Computed values

PBEsol gives Ni2CuGa (I4/mmm) a unit-cell volume (8 atoms) of 89.84 Å³.